Lu₂TcAl [Fm3̄m] was studied in r2SCAN+rVV10, where its total spin moment per formula unit equals 0.00 μB.
L12 Fe₃Pt [Pm3̄m] was studied in LAK, where its net magnetic moment equals 9.42 μB per formula unit.
NaAgO₂ [C2/m] was studied in r2SCAN, where its magnetic moment equals 0.00 μB/formula unit.
sodium manganese dioxide [P2/c] was studied in r2SCAN, where its magnetic moment per formula unit equals 0.00 μB.
Within r2SCAN+U, CuCrTaO₆ [P4₂nm] is found to have a net magnetic moment of 0.00 μB/formula unit.
KVN₂ [I4̄2d] was studied in PBE, where its total spin moment equals 0.00 μB per formula unit.
Within r2SCAN, K₅As₄ [C2/m] is found to have a total spin moment of 0.00 μB/formula unit.
Within r2SCAN+rVV10, Zr2N [I41/amd] is found to have a net magnetic moment of 0.00 μB per formula unit.